PbZrO3 (space group R3c) by r²SCAN+rVV10 => magnetic moment per formula unit 0.00 μB